First-principles data

NpUK<sub>2</sub>S<sub>6</sub> (space group P2<sub>1</sub>/c) was studied in r²SCAN+rVV10, where its size of the spin moment per uranium atom with spin-orbit interaction included equals 0.16 μB, its size of the spin moment per neptunium atom with spin-orbit interaction included equals 2.68 μB and its total spin magnetic moment with spin-orbit coupling equals 2.84 μB per formula unit. Within DFT-r2SCAN, PtNi<sub>5</sub> (space group C2/m) is found to have a size of the spin moment per platinum atom with spin-orbit interaction included of 0.33 μB and a total spin magnetic moment with spin-orbit coupling of 4.11 μB per formula unit. K<sub>2</sub>Fe<sub>4</sub>Cm<sub>2</sub>O<sub>11</sub> (space group Cmmm) was studied in r²SCAN+U, where its size of the spin moment per iron atom with spin-orbit interaction included equals 3.63 μB and its absolute local spin moment on curium including SOC equals 6.24 μB. Nb<sub>8</sub>Zr<sub>3</sub>Hf (space group R3m) was studied in DFT-r2SCAN, where its size of the spin moment per zirconium atom with spin-orbit interaction included equals 0.17 μB and its total spin magnetic moment with spin-orbit coupling equals 1.78 μB per formula unit. Within DFT-r2SCAN, Al<sub>3</sub>AuTi<sub>2</sub> (space group P6<sub>3</sub>/mmc) is found to have a size of the spin moment per titanium atom with spin-orbit interaction included of 0.65 μB and a total spin magnetic moment with spin-orbit coupling of 1.63 μB per formula unit. Zn<sub>3</sub>Pt<sub>12</sub>Mo (space group P4/mmm) was studied in DFT-r2SCAN, where its size of the spin moment per molybdenum atom with spin-orbit interaction included equals 0.39 μB and its total spin magnetic moment with spin-orbit coupling equals 0.47 μB per formula unit. Within DFT-r2SCAN, Cu<sub>3</sub>BiK<sub>2</sub>F<sub>12</sub> (space group R-3m) is found to have a size of the spin moment per copper atom with spin-orbit interaction included of 0.95 μB and a total spin magnetic moment with spin-orbit coupling of 3.99 μB per formula unit. U4Tc7Si6 (space group Im-3m) was studied in DFT-r2SCAN, where its size of the spin moment per uranium atom with spin-orbit interaction included equals 0.58 μB, its size of the spin moment per technetium atom with spin-orbit interaction included equals 0.13 μB and its total spin magnetic moment with spin-orbit coupling equals 1.88 μB per formula unit. RhFe<sub>4</sub>Ta (space group F-43m) was studied in DFT-r2SCAN, where its size of the spin moment per tantalum atom with spin-orbit interaction included equals 0.57 μB, its size of the spin moment per iron atom with spin-orbit interaction included equals 2.60 μB, its size of the spin moment per rhodium atom with spin-orbit interaction included equals 0.74 μB and its total spin magnetic moment with spin-orbit coupling equals 9.91 μB per formula unit. PaCaBa<sub>2</sub>O<sub>6</sub> (space group P2<sub>1</sub>/c) was studied in DFT-r2SCAN, where its size of the spin moment per oxygen atom with spin-orbit interaction included equals 0.07 μB and its total spin magnetic moment with spin-orbit coupling equals 0.45 μB per formula unit. UCs<sub>2</sub>S<sub>3</sub> (space group C2/m) was studied in r²SCAN+rVV10, where its size of the spin moment per uranium atom with spin-orbit interaction included equals 1.78 μB. TaBa<sub>2</sub>Se<sub>2</sub>S<sub>2</sub> (space group I4/mmm) was studied in r²SCAN+rVV10, where its size of the spin moment per tantalum atom with spin-orbit interaction included equals 0.27 μB.